Simulation summary

| formula | symmetry | system | method | result |
|---|---|---|---|---|
| KNaPrNbO5 | P4/nmm | - | DFT-r2SCAN | phonon entropy Sph(50 K) 18.9 J/(mol K); phonon entropy Sph(100 K) 62.1 J/(mol K); phonon entropy Sph(200 K) 146.7 J/(mol K); phonon entropy Sph(298 K) 213.3 J/(mol K); phonon entropy Sph(600 K) 352.8 J/(mol K); phonon entropy Sph(1000 K) 462.6 J/(mol K) |
| LaIn2Ge2 | P-3m1 | - | DFT-r2SCAN | energy above the convex hull 8 meV atom⁻¹; atomization energy per atom 3.76 eV per atom; DOS at the Fermi level 0.37 per eV per atom; γ_band 4.40 mJ/(mol K²); density ρ 6.53 g cm⁻³ |
| Ba2Ca2Mg | I4/mmm | - | DFT-r2SCAN | energy above the convex hull 32 meV atom⁻¹; atomization energy per atom 2.00 eV per atom; DOS at the Fermi level 0.83 per eV per atom; γ_band 9.75 mJ/(mol K²); density ρ 2.66 g cm⁻³ |
| HfFeGe | P4/nmm | (001) surface plane, 12.4 Å thick | PBEsol+DMFT | γ 2.982 mJ/(mol K²) |
| ScRuN | Pmma | - | a learned potential, harmonic, on a structure that the potential relaxed and DFT didn't | upper-to-lower edge frequency ratio of the lowest phonon band gap (machine-learning potential, 1 if no gap) 1; zero-point vibrational energy (ZPVE) from a machine-learning interatomic potential 60.4 meV atom⁻¹; vibrational entropy at 298 K from a machine-learning potential 58.8 J/(mol K) |
| BaAu6Si | R-3m | - | DFT-r2SCAN | energy above the convex hull 40 meV atom⁻¹; atomization energy per atom 3.77 eV per atom; DOS at the Fermi level 0.35 per eV per atom; γ_band 6.64 mJ/(mol K²); density ρ 12.6 g cm⁻³; ΔHf (incl. SOC) -0.365 eV per atom |
| Ir2CoPt | R3m | (11-20) surface plane, 6.7 Å thick | PBEsol+DMFT | γ 42.48 mJ/(mol K²) |
| SrGa2Bi | P21/m | - | r²SCAN+rVV10 | energy above the convex hull 88 meV atom⁻¹; atomization energy per atom 3.13 eV per atom; DOS at the Fermi level 0.40 per eV per atom; γ_band 3.80 mJ/(mol K²); density ρ 6.84 g cm⁻³; ΔHf (incl. SOC) -0.497 eV per atom |
| ScAlN2 | Pmc21 | - | DFT-r2SCAN | phonon entropy Sph(50 K) 1.6 J/(mol K); phonon entropy Sph(100 K) 8.4 J/(mol K); phonon entropy Sph(200 K) 30.8 J/(mol K); phonon entropy Sph(298 K) 53.6 J/(mol K); phonon entropy Sph(600 K) 109.6 J/(mol K); phonon entropy Sph(1000 K) 157.2 J/(mol K) |
| Pu2Sc2CBi2 | I4/mmm | - | DFT-r2SCAN | energy above the convex hull 0.0 meV atom⁻¹; atomization energy per atom 4.64 eV per atom; DOS at the Fermi level 1.29 per eV per atom; γ_band 21.21 mJ/(mol K²); density ρ 9.73 g cm⁻³; ΔHf (incl. SOC) -0.780 eV per atom |
| MoSn2SSe5 | P3m1 | - | PBEsol+DMFT | γ 9.189 mJ/(mol K²) |
| Sr2RhAu3Sn4 | P-4m2 | - | DFT-r2SCAN | energy above the convex hull 52 meV atom⁻¹; atomization energy per atom 3.82 eV per atom; DOS at the Fermi level 0.50 per eV per atom; γ_band 11.7 mJ/(mol K²); density ρ 9.13 g cm⁻³; ΔHf (incl. SOC) -0.594 eV per atom |
| Y5Mg13Cu5 | Cmcm | - | DFT-r2SCAN | energy above the convex hull 0.0 meV atom⁻¹; atomization energy per atom 2.87 eV per atom; DOS at the Fermi level 0.54 per eV per atom; γ_band 29.4 mJ/(mol K²); density ρ 3.57 g cm⁻³ |
| CsRu2As2 | I4/mmm | - | DFT-r2SCAN | energy above the convex hull 0.0 meV atom⁻¹; atomization energy per atom 4.30 eV per atom; DOS at the Fermi level 0.56 per eV per atom; γ_band 6.60 mJ/(mol K²); density ρ 6.61 g cm⁻³ |
| Sc3WFe8 | R3m | - | DFT-r2SCAN | energy above the convex hull 61 meV atom⁻¹; atomization energy per atom 4.84 eV per atom; DOS at the Fermi level 0.55 per eV per atom; γ_band 15.5 mJ/(mol K²); density ρ 7.54 g cm⁻³; ΔHf (incl. SOC) -0.062 eV per atom |
| Y5RhGa2 | Pbam | - | DFT-r2SCAN | energy above the convex hull 30 meV atom⁻¹; atomization energy per atom 4.59 eV per atom; DOS at the Fermi level 0.68 per eV per atom; γ_band 12.72 mJ/(mol K²); density ρ 5.65 g cm⁻³ |